Computed values

crystal, space group, functional, remark, result
Ag2Ga2SeS3, C2, r2SCAN+rVV10, -, total magnetic moment per formula unit 0.00 μB
rutile MnF₂, -, LDA (VWN), not the ground state, magnetic moment per formula unit 5.00 μB